Simulation summary

intermetallic ScFe5 (No. 216) by r²SCAN → σ_abs/V for a small spherical nanoparticle in water at λ = 400–700 nm 14 μm²/μm³, σ_abs/V for a small spherical nanoparticle in water at λ = 700–1350 nm 3.9 μm²/μm³
sodium bismuth plutonium selenide (Na2BiPuSe4) (No. 10) by r2SCAN+rVV10 → ΔE_hull 0.0 meV atom⁻¹, crystal binding energy relative to isolated atoms 3.73 eV atom⁻¹, ρ_calc 6.40 g/cm3, spin-orbit-corrected formation energy per atom -1.261 eV atom⁻¹